Simulation summary

* BaAg8S5 (space group P21/m): r²SCAN mean Bader basin volume (Ag) 18.7 Å³, mean Bader basin volume (Ba) 26.4 Å³, mean Bader basin volume (S) 23.4 Å³
* TlNdSe2 (space group R-3m): r²SCAN+rVV10 bulk over shear modulus 1.76, longitudinal sound speed 3.31 km/s, transverse sound speed 1.88 km/s, mean sound speed 2.09 km/s, Debye temperature 200 K, minimum lattice thermal conductivity 0.40 W/(m K)
* Sr₄BiSbO (space group I4mm), holes: r²SCAN + spin-orbit coupling (remark: The undoped crystal's own electrons and holes change the coefficient by 10 μV/K or more up to 10¹⁸ per cm³ at 900 K, and the second set's often at heavier doping and lower temperature too. Those values hang on the gap, and on giving electrons and holes the same relaxation time. r2SCAN usually makes a gap too narrow. HSE06 gives these bands a gap of 1.11 eV) Seebeck coefficient at 900 K (doping 1e+18 per cm³) 561 μV/K, Seebeck coefficient at 900 K (doping 1e+19 per cm³) 384 μV/K, Seebeck coefficient at 900 K (doping 1e+20 per cm³) 199 μV/K, Seebeck coefficient at 900 K (doping 1e+21 per cm³) 64 μV/K
* K₂Mn(SO₄)F₃ (space group Pbcn): r²SCAN+U electrons per atom (filled shells, K 3p) 6.0, band centre from the valence band top (filled shells, K 3p) -11.44 eV, electrons per atom (filled shells, Mn 3d) 4.8, band centre from the valence band top (filled shells, Mn 3d) -3.60 eV, electrons per atom (filled shells, S 3p) 1.2, band centre from the valence band top (filled shells, S 3p) -6.59 eV